Calculated properties

compound, method, unit cell volume (16 atoms) [Å³], volume per atom [Å³]
beta-NaFeO2-type SnMgN2, r²SCAN, 222.4, 13.90